Computed values

Q: What does HSE give for a defect pair of a F interstitial and substitutional C on the O site in monoclinic hafnium(IV) oxide [P2_1/c, monoclinic] (remark: C_O–F_i can rearrange into a lower defect)?
A: The net magnetic moment of the defect with charge 0 is 1 μB and the net magnetic moment of the defect with charge -3 is 0 μB.

Task: estimate the HSE result for Sc on Si's site next to interstitial O in 4H-SiC [P63mc].
Answer: net magnetic moment of the defect with charge 0 1 μB, net magnetic moment of the defect with charge -1 0 μB and net magnetic moment of the defect with charge -3 0 μB

Q: What does HSE give for a defect pair of an Al monovacancy and substitutional C on the Al site in sapphire (aluminum(III) oxide) (remark: C_Al–v_Al(-4) may not be converged)?
A: The net magnetic moment of the defect with charge -4 is 0 μB.

Task: estimate the HSE result for a defect pair of a Ga monovacancy and substitutional Sn on the In site in indium gallium zinc oxide [P2/m, monoclinic] (an ordered alloy) (remark: Sn_In–v_Ga(+3) can rearrange into a lower defect; the host may rearrange around Sn_In–v_Ga(+3); another spin is within 0.1 eV).
Answer: net magnetic moment of the defect with charge +3 3 μB

Q: What does HSE give for a defect pair of substitutional S on the P site and substitutional N on the P site in indium monophosphide?
A: The net magnetic moment of the defect with charge +1 is 0 μB.

Q: What does HSE give for a defect pair of a Si monovacancy and substitutional Zr on the Si site in alpha-quartz silicon(IV) oxide (remark: Zr_Si–v_Si can rearrange into a lower defect)?
A: The net magnetic moment of the defect with charge 0 is 0 μB and the net magnetic moment of the defect with charge -1 is 1 μB.

Task: estimate the HSE result for a native Ga interstitial in gallium mononitride.
Answer: net magnetic moment of the defect with charge +3 0 μB, net magnetic moment of the defect with charge +2 1 μB and net magnetic moment of the defect with charge +1 0 μB

Q: What does HSE give for a defect pair of substitutional Si on the Hf site and substitutional Al on the Hf site in hafnium zirconate [Pc, monoclinic] (an ordered alloy) (remark: some electrons of Al_Hf–Si_Hf(-3) may be the host's own)?
A: The net magnetic moment of the defect with charge -3 is 0 μB.

Q: What does HSE give for a defect pair of a H interstitial and substitutional Y on the Ge site in alpha-quartz germanium(IV) oxide?
A: The net magnetic moment of the defect with charge +1 is 1 μB and the net magnetic moment of the defect with charge 0 is 0 μB.

Q: What does HSE give for Ge on Si's site next to P on Si's site in β-Si3N4 [P63/m] (remark: Ge_Si–P_Si(-5) has rearranged away from the named sites; some electrons of Ge_Si–P_Si(-5) may be the host's own; Ge_Si–P_Si(-5) may not be converged)?
A: The net magnetic moment of the defect with charge -5 is 0 μB.

Task: estimate the HSE result for substitutional B on the Si site in zircon-type hafnium(IV) silicate.
Answer: net magnetic moment of the defect with charge +1 2 μB, net magnetic moment of the defect with charge 0 1 μB and net magnetic moment of the defect with charge -1 0 μB

Task: estimate the HSE result for a defect pair of an Al monovacancy and substitutional S on the N site in aluminium nitride (remark: S_N–v_Al can rearrange into a lower defect).
Answer: net magnetic moment of the defect with charge 0 2 μB, net magnetic moment of the defect with charge -1 1 μB and net magnetic moment of the defect with charge -2 0 μB

Task: estimate the HSE result for a defect pair of a Co interstitial and a substitutional Zn impurity in elemental silicon.
Answer: net magnetic moment of the defect with charge +1 0 μB and net magnetic moment of the defect with charge -1 2 μB

Task: estimate the HSE result for a defect pair of substitutional Mg on the Ga site and substitutional In on the Ga site in beta-gallium sesquioxide [C2/m, monoclinic].
Answer: net magnetic moment of the defect with charge +1 2 μB, net magnetic moment of the defect with charge 0 1 μB and net magnetic moment of the defect with charge -1 0 μB

Q: What does HSE give for a defect pair of substitutional N on the O site and substitutional F on the O site in rutile tin(IV) oxide?
A: The net magnetic moment of the defect with charge +1 is 1 μB and the net magnetic moment of the defect with charge 0 is 0 μB.

Q: What does HSE give for a defect pair of substitutional B on the Be site and substitutional B on the Be site in wurtzite beryllium monoxide (remark: the host may rearrange around B_Be–B_Be(-4); B_Be–B_Be(-4) may not be converged)?
A: The net magnetic moment of the defect with charge -4 is 0 μB.

Q: What does HSE give for a defect pair of a native C interstitial and a substitutional S impurity in carbon [Fd-3m, cubic] (remark: the host may rearrange around S_C–C_i(0))?
A: The net magnetic moment of the defect with charge 0 is 0 μB.

Q: What does HSE give for Mo on In's site in bixbyite In2O3 [Ia-3]?
A: The net magnetic moment of the defect with charge +3 is 0 μB, the net magnetic moment of the defect with charge +2 is 1 μB and the net magnetic moment of the defect with charge +1 is 2 μB.

Task: estimate the HSE result for P on Te's site in ZnTe [F-43m].
Answer: net magnetic moment of the defect with charge -1 0 μB

Task: estimate the HSE result for a defect pair of a B monovacancy and substitutional Al on the B site in hexagonal boron nitride (remark: Al_B–v_B(-2) has rearranged away from the named sites).
Answer: net magnetic moment of the defect with charge -2 1 μB

Q: What does HSE give for a defect pair of substitutional Ti on the Zr site and substitutional Sr on the Zr site in monoclinic zirconium(IV) oxide [P2_1/c, monoclinic]?
A: The net magnetic moment of the defect with charge -2 is 0 μB and the net magnetic moment of the defect with charge -3 is 1 μB.

Task: estimate the HSE result for a defect pair of a H interstitial and substitutional Te on the As site in gallium monoarsenide.
Answer: net magnetic moment of the defect with charge +2 0 μB and net magnetic moment of the defect with charge 0 0 μB

Q: What does HSE give for a defect pair of an As monovacancy and substitutional Si on the In site in CuAu-I ordered GaInAs2 [P-4m2, tetragonal] (an ordered alloy) (remark: the host may rearrange around Si_In–v_As(0))?
A: The net magnetic moment of the defect with charge 0 is 0 μB.

Task: estimate the HSE result for a defect pair of substitutional Sn on the Zn site and substitutional S on the O site in zinc monoxide.
Answer: net magnetic moment of the defect with charge +2 0 μB and net magnetic moment of the defect with charge 0 0 μB

Q: What does HSE give for a defect pair of substitutional Mg on the Ti site and substitutional F on the O site in rutile titanium(IV) oxide [P4_2/mnm, tetragonal] (remark: sensitive to the host's soft mode; the host may rearrange around F_O–Mg_Ti(+1))?
A: The net magnetic moment of the defect with charge +1 is 0 μB.

Task: estimate the HSE result for a Si monovacancy in zircon (ZrSiO4) (remark: v_Si can rearrange into a lower defect).
Answer: net magnetic moment of the defect with charge -4 0 μB